Simulation summary

With r²SCAN, we obtain for HFeOSe (space group Pm) (-2% biaxial strain parallel to (010)) a distance from Fe to its farthest first-shell neighbor of 2.042 Å and a relative change in the (010) interplanar spacing of 1.106 %.